First-principles data

Compound & Symmetry & Case & Theory & Mean atomic volume [Å³/atom] \\
\hline
intermetallic Sc₂Ni₂Zn & Immm, orthorhombic & at 6 GPa & DFT (PBEsol) & 15 \\
intermetallic BaMgPdGa & R3m, rhombohedral & - & r2SCAN meta-GGA & 27 \\
SrMgVP₂O₈ & P1̄, triclinic & - & r2SCAN+U & 12 \\
intermetallic Cu₂InSn & Amm2, orthorhombic & - & r2SCAN meta-GGA & 18 \\
intermetallic NiCo₃ & P4/nmm, tetragonal & - & PET-OMat-S (machine-learned potential) & 11 \\
Ba2HfReN5 & C2/m & - & r2SCAN meta-GGA & 18 \\
intermetallic ZrTi₅Mn₄ & P4/mmm, tetragonal & - & r2SCAN meta-GGA & 15 \\
Zn₂Cd₃Se₂Te₃ & R3m, rhombohedral & - & r2SCAN meta-GGA & 30 \\